Calculated properties

Formula  Space group  Functional  Remark  Mixing enthalpy with respect to Fm-3m HfRh2Zn and Fm-3m HfRh2Ga [meV/atom]
Hf3Rh6Zn2Ga  Immm  vdW-DF-C09  doubtful: it includes the strain energy of another functional's geometry  -4.293